DFT results

rhombohedral KNbO₃ [R3m], +0.5% equibiaxial strain in (101̄0) / DFT (r2SCAN) / lowest zone-center optical phonon frequency (negative if imaginary): 178.9 1/cm
V6Cr5Al [Immm] / DFT (r2SCAN) / formation energy from the elements: 0.0 eV per atom
orthorhombic F₄KSb [Pmmn] / DFT (r2SCAN) (remark: without LO-TO splitting) / maximum zone-center phonon frequency (no LO-TO splitting): 560 1/cm
orthorhombic SnSe [Pnma], Tm atom occupying a Sn lattice site / hybrid DFT (HSE06) (remark: further charges may be stable; 4f levels left out) / (0/+) thermodynamic transition level above the valence band edge: 1.04 eV / donor ionization energy (0/+): 0.00 eV
orthorhombic FeMg₁₄O₁₆Sr [Pmmm] / r2SCAN+U / formation energy from the elements: -2.8 eV per atom
monoclinic CoS₃TlV [P2₁/m] / DFT (r2SCAN) / paramagnetic Curie–Weiss temperature: -1000 K / magnon bandwidth: 261 meV
triclinic C₁₀H₂F₄O₂S [P1̄], under 4 GPa / PBEsol+D3(BJ) / calculated band-gap energy: 2.7 eV
monoclinic C₁₂H₂₂Au₂Cl₆F₄P₂ [C2/m] / r2SCAN+rVV10 / linear pressure coefficient of Eg: -81.0 meV/GPa / calculated slope of Eg versus the natural logarithm of volume: 0.99 eV / calculated rate of change of the minimum vertical gap with the natural logarithm of volume: 0.99 eV / bulk modulus B: 12.2 GPa
Mg4Ni2GaAl [P-6m2] / DFT (r2SCAN) / calculated band-gap energy: 0.0 eV
orthorhombic Ga₂O₆Sr₃(010) surface [Cmc2₁] / DFT (r2SCAN) / specific surface energy: 0.9 J/m^2
BiCuIrO6 [Pc] / DFT (r2SCAN) / electron band mass: 1.00 m₀
rhombohedral Ag₆Al [R3̄], V_Ag⁰ defect, simulation box of 28 atoms / DFT (LDA) / DOS within ~0.4 eV of EF: 0.287 states/eV per atom